Calculated properties

| Formula | Symmetry | Method | Calculated band gap [eV] |
|---|---|---|---|
| monoclinic SrAg6O8 | C2/m, monoclinic | DFT (r2SCAN) | 0.00 |